Simulation summary

| compound | space group | functional | result |
|---|---|---|---|
| Pd12Al3Sb | P4/mmm | r2SCAN meta-GGA | mean Bader charge (Pd) -0.49 e; mean Bader charge (Al) 1.73 e; mean Bader charge (Sb) 0.68 e |
| Ni3Ga2Al | P4/mmm | r2SCAN meta-GGA | mean Bader charge (Ni) -0.84 e; mean Bader charge (Ga) 0.31 e; mean Bader charge (Al) 1.89 e |
| K3LiPb2O6 | C2/m | r2SCAN meta-GGA | mean Bader charge (K) 0.82 e; mean Bader charge (Li) 0.91 e; mean Bader charge (Pb) 2.02 e; mean Bader charge (O) -1.24 e |
| Sr3AuAl3Ge2 | P-62m | r2SCAN meta-GGA | mean Bader charge (Sr) 1.31 e; mean Bader charge (Au) -2.38 e; mean Bader charge (Al) 0.65 e; mean Bader charge (Ge) -1.75 e |
| Ac2CdZrO6 | P2_1/c | r2SCAN meta-GGA | mean Bader charge (Cd) 1.28 e; mean Bader charge (Ac) 2.27 e; mean Bader charge (Zr) 2.60 e; mean Bader charge (O) -1.40 e |
| Cs2InGaBr6 | Fm-3m | r2SCAN+rVV10 | mean Bader charge (Cs) 0.87 e; mean Bader charge (In) 1.46 e; mean Bader charge (Ga) 0.74 e; mean Bader charge (Br) -0.66 e |
| LaRh2Al3 | Cmcm | r2SCAN meta-GGA | mean Bader charge (La) 1.41 e; mean Bader charge (Rh) -2.75 e; mean Bader charge (Al) 1.36 e |
| Ba2MgAu6Al | R-3m | r2SCAN meta-GGA | mean Bader charge (Ba) 1.40 e; mean Bader charge (Mg) 1.56 e; mean Bader charge (Au) -1.06 e; mean Bader charge (Al) 2.01 e |